According to rev-vdW-DF2, a 2D form of alpha-GeSe (N = 2 layers) has a cleavage energy of 0.5 J m-2.
At the DFT-LDA level, a 2D form of MoSTe in Cm, #8 (1 monolayer) shows a cleavage energy of 0.3 J m-2.